Computed values

According to r2SCAN, Ra$_3$EuNb$_2$O$_9$ (#164) has a magnitude of the Eu spin magnetic moment with spin-orbit coupling of 6.39 μB and a net spin magnetic moment including spin–orbit interaction of 6.97 μB per formula unit.
According to r2SCAN, BaMg$_2$PtAl (#123) has a magnitude of the Ba spin magnetic moment with spin-orbit coupling of 0.18 μB and a net spin magnetic moment including spin–orbit interaction of 0.90 μB per formula unit.
At the r2SCAN level, RbTl2PuF6 (P21/c) shows a magnitude of the Pu spin magnetic moment with spin-orbit coupling of 4.22 μB and a net spin magnetic moment including spin–orbit interaction of 4.86 μB per formula unit.
At the r2SCAN+rVV10 level, Rb$_3$LiU$_3$Se$_8$ (#166) shows a magnitude of the U spin magnetic moment with spin-orbit coupling of 1.87 μB and a net spin magnetic moment including spin–orbit interaction of 5.68 μB per formula unit.
According to r2SCAN, Fe2CoIr9 (P4/mmm) has a magnitude of the Fe spin magnetic moment with spin-orbit coupling of 3.22 μB and a magnitude of the Co spin magnetic moment with spin-orbit coupling of 2.07 μB.
At the r2SCAN level, Sc$_2$TaFe (#99) shows a magnitude of the Sc spin magnetic moment with spin-orbit coupling of 0.20 μB, a magnitude of the Ta spin magnetic moment with spin-orbit coupling of 0.20 μB, a magnitude of the Fe spin magnetic moment with spin-orbit coupling of 1.78 μB and a net spin magnetic moment including spin–orbit interaction of 1.51 μB per formula unit.
At the r2SCAN level, CeY$_2$PuSe$_4$ (#10) shows a magnitude of the Ce spin magnetic moment with spin-orbit coupling of 1.13 μB, a magnitude of the Pu spin magnetic moment with spin-orbit coupling of 5.02 μB and a net spin magnetic moment including spin–orbit interaction of 6.89 μB per formula unit.
At the r2SCAN level, rhombohedral Th$_2$Co$_{17}$ shows a magnitude of the Th spin magnetic moment with spin-orbit coupling of 0.36 μB and a net spin magnetic moment including spin–orbit interaction of 26.54 μB per formula unit.
At the r2SCAN+rVV10 level, UOBr$_3$ (#136) shows a magnitude of the U spin magnetic moment with spin-orbit coupling of 0.86 μB.
At the r2SCAN+rVV10 level, Na$_2$CaPuCl$_8$ (#10) shows a magnitude of the Pu spin magnetic moment with spin-orbit coupling of 3.66 μB and a net spin magnetic moment including spin–orbit interaction of 3.84 μB per formula unit.
According to r2SCAN, CoNiIr$_4$ (#36) has a magnitude of the Co spin magnetic moment with spin-orbit coupling of 1.88 μB and a magnitude of the Ni spin magnetic moment with spin-orbit coupling of 0.37 μB.
According to r2SCAN, Mg14MnBi (P-6m2) has a magnitude of the Mn spin magnetic moment with spin-orbit coupling of 4.23 μB.
According to r2SCAN+U+rVV10, CoSnBr$_6$ (#15) has a magnitude of the Co spin magnetic moment with spin-orbit coupling of 2.66 μB.
At the r2SCAN level, Cm2Ni2Cu (Immm) shows a Cm spin moment magnitude (with SOC) of 6.59 μB.
According to r2SCAN+rVV10, Rb$_2$TcI$_6$ (#225) has a magnitude of the Tc spin magnetic moment with spin-orbit coupling of 2.34 μB.
According to r2SCAN, ZnVTeO$_6$ (#15) has a magnitude of the V spin magnetic moment with spin-orbit coupling of 0.77 μB and a net spin magnetic moment including spin–orbit interaction of 1.00 μB per formula unit.
At the r2SCAN+rVV10 level, Ni2MnTe3 (P21/m) shows a magnitude of the Ni spin magnetic moment with spin-orbit coupling of 0.44 μB, a magnitude of the Mn spin magnetic moment with spin-orbit coupling of 3.79 μB and a net spin magnetic moment including spin–orbit interaction of 2.42 μB per formula unit.
According to r2SCAN, Sr2PuNbO6 (C2/m) has a magnitude of the Pu spin magnetic moment with spin-orbit coupling of 4.07 μB and a net spin magnetic moment including spin–orbit interaction of 4.85 μB per formula unit.